Simulation summary

r2SCAN with HSE06 band edges gives F substituting for O in orthorhombic Ba<sub>4</sub>B<sub>2</sub>ON<sub>4</sub> in No. 64 (in the growth that favours it most) (remark: further charges may be stable) a defect formation energy E^f for a mid-gap Fermi level of -0.45 eV.